Ga4PAs2Sb (Pm) by PBE+D3 -> volume of the unit cell 193.2 Å³, number of atoms in the cell 8
YGeTe3 (C2/m) by DFT (r2SCAN) -> volume of the unit cell 720.4 Å³, number of atoms in the cell 20, volume per atom 36.02 Å³
TiCoNi2Al4 (Pm) by WC -> unit-cell volume 111.9 Å³, number of formula units Z 1, volume per atom 13.99 Å³
Rb2Sn3Te5 (C2/m) by PET-MAD-S 1.6 (machine-learned potential) -> volume of the conventional unit cell 783.3 Å³, number of atoms in the cell 20
Tl2CrI6 (Fm-3m) by r²SCAN+U+rVV10 -> unit cell volume 1308 Å³, number of formula units Z 4
LaNbSn2 (Amm2) by DFT (r2SCAN) -> unit cell volume (Z = 6) 656.6 Å³, volume per atom 27.36 Å³
La2Cu3ZnSn4 (P-4m2) by WC -> unit cell volume 212.4 Å³, number of formula units Z 1
Cd3STe2 (Imm2) by DFT (PBEsol) -> unit cell volume 365.6 Å³, number of atoms in the cell 12
Pb2SrCaS4 (P2/m) by hybrid DFT (HSE06) -> unit-cell volume 209.1 Å³, number of formula units Z 1
Hf3Ti2Te10 (P-3m1) by PBE+D3(BJ) -> unit-cell volume 404.3 Å³, number of formula units Z 1
Sr2NbO3N (Cmcm) by DFT (r2SCAN) -> unit cell volume 414.4 Å³, number of formula units Z 4
Al4GeS4 (F-43m) by DFT (r2SCAN) -> unit cell volume (Z = 4) 1000 Å³
V6Ga2N (P-3m1) by DFT (r2SCAN) -> volume of the unit cell 113.3 Å³, number of atoms in the cell 9
SbO2(OH) (Fdd2) by DFT (r2SCAN) -> volume of the unit cell (80 atoms) 1121 Å³
half-Heusler ZrCoSb (F-43m) by rVV10 -> unit cell volume 232.2 Å³, number of atoms in the cell 12, volume per atom 19.35 Å³
TaNb2C3 (C2/c) by DFT (PBE) -> volume of the unit cell (Z = 4) 270.0 Å³
HgBiSbF8 (Cm) by DFT (r2SCAN) -> conventional cell volume 350.8 Å³, number of atoms in the cell 22
Co3PdTe4 (P-42m) by r²SCAN+rVV10 -> unit cell volume 180.8 Å³, number of formula units Z 1
Sn2S3Se (C2/m) by r²SCAN+rVV10 -> cell volume 582.2 Å³, number of formula units Z 4, volume per atom 24.26 Å³
Mo by DFT (PBE) -> unit cell volume 31.82 Å³, number of atoms in the cell 2
HgZnSeTe (Pmn2_1) by Stillinger-Weber (force field) -> cell volume (8 atoms) 222.4 Å³
BaMg2Te2S (Imm2) by DFT (PBEsol) -> unit cell volume (Z = 2) 344.7 Å³
Lu2IrIn (Fm-3m) by r²SCAN+rVV10 -> cell volume V (Z = 4) 335.0 Å³, volume per atom 20.94 Å³
LuMoFe (Imma) by DFT (PBEsol) -> volume of the unit cell 196.6 Å³, number of atoms in the cell 12, volume per atom 16.39 Å³